Computed values

F6LiRbTi (space group P312) / r2SCAN meta-GGA / cell volume (Z = 1): 141.8 Å³
IrO6Os2 (space group P42/mnm) / r2SCAN meta-GGA / cell volume (18 atoms): 191.5 Å³